Simulation summary

## In3GaBP5 (space group R3m, No. 160)
PET-OMat-S (machine-learned potential) results
volume of the unit cell (hexagonal axes): 668.7 Å³
number of formula units Z: 3

## LiYS2 (space group I-42d, No. 122)
r2SCAN results
conventional cell volume: 408.8 Å³
number of atoms in the cell: 16